Crystal  Symmetry  System  Method  Mean-field Curie temperature from disordered spins [K]
MnCoAl5  P4/mmm  transition: Curie  r2SCAN disordered spins  519